compound, space group, case, method, remark, electron effective mass [m_e]
Na2GaF5, "P4/mmm, no. 123", -, r²SCAN+SOC, -, 0.58
KSr2YBr8, P2/m, -, r²SCAN+rVV10, -, 6.70
ZnCdSb4, "Pc, no. 7", -, r2SCAN meta-GGA, -, 0.12
MgBe2Zn2S5, "R3m, no. 160", -, DFT (PBEsol), doubtful, 0.43
Cs2Fe(CO3)2, "C2/m, no. 12", -, r²SCAN+U, -, 7.50
GeO2, "P21/c, no. 14", -, optB86b-vdW, -, 0.52
CdZrSi2O7, C2, -3% uniaxial strain along [100], r2SCAN meta-GGA, -, 0.57
C5H8AgBrN2, "C2/c, no. 15", -, r²SCAN+rVV10, -, 2.00
LiScCoSb, "F-43m, no. 216", -, r2SCAN meta-GGA, -, 0.95
CaMg5Se6, "C2/m, no. 12", -, r2SCAN meta-GGA, -, 0.36
KLiZn3O4, "Cm, no. 8", ε_biax = +1% in the (001) plane, DFT-LDA, doubtful: the differences between the cells may be largely numerical noise or rounding, 0.29
BaHo2PdO5, "P4/mbm, no. 127", -, r2SCAN meta-GGA, -, 3.20